DFT results

Formula & Symmetry & System & Method & Remark & Result \\
\hline
Be4Si3CN8 & C2 & -2.4% uniaxial strain along [001] & PBEsol & - & ε$_s$ 9 \\
rubidium lithium molybdate & #9 & rubidium vacancy (V$_{\mathrm{Rb}}$) & HSE06 & further charges may be stable & (0/−) CTL above the VBM 0.69 eV; (0/−) CTL below the CBM 5.45 eV \\